{"compound": "Cr2BaK2O8", "space_group": "R-3m", "method": "GW (G₀W₀@r2SCAN)", "theoretical E_gap [eV]": 5.58}
{"compound": "SrLi2GeS4", "space_group": "I-42m", "system": "Na_Sr center, in the growth that favours it most", "method": "r2SCAN with HSE06 band edges", "formation energy (E_F = E_g/2) [eV]": -0.15}
{"compound": "AlNi3La2Si4", "space_group": "P-4m2", "method": "r²SCAN", "imaginary part of the dielectric constant due to interband transitions at 3 eV": 15, "imaginary part of the dielectric constant due to interband transitions at 5 eV": 13}
{"compound": "Pca2_1 ZrO2(210) on top of P4/mmm TiAl(101)", "method": "r2SCAN+rVV10", "remark": "this method missed its lab check", "cross-plane DC dielectric constant of the film": 22.5}
{"compound": "NiLa", "space_group": "P6_3/mmc", "method": "RPA@PBEsol", "remark": "doubtful: it includes the strain energy of another functional's geometry", "formation enthalpy [eV per atom]": -0.15, "measured": "NiLa (CrB type, Cmcm): formation enthalpy = -49.6 kJ/mol, or -0.257 eV/atom"}
{"compound": "Co3Sn4", "space_group": "C2/m", "method": "r²SCAN", "cell volume per atom [A^3/atom]": 17.9}
{"compound": "ScLa4S7", "space_group": "Cm", "method": "r2SCAN+rVV10", "ρλ figure of merit along the worst transport axis [×10⁻¹⁶ Ω m²]": 361}
{"compound": "SnFeF6", "space_group": "P-1", "method": "GW (G₀W₀@r2SCAN)", "theoretical smallest direct gap [eV]": 3.26, "bandgap calculated with spin–orbit coupling (SOC) [eV]": 3.26, "renormalisation factor Z at the valence-band maximum": 0.70, "Z(CBM)": 0.85}